Compound & Symmetry & Functional & Volume per atom [Å3/atom] \\
\hline
orthorhombic ZrFe6Ga6 & Immm & r²SCAN & 13.9 \\
rhombohedral LiMn2Rh5Sb2 & R3m & r²SCAN & 14.8 \\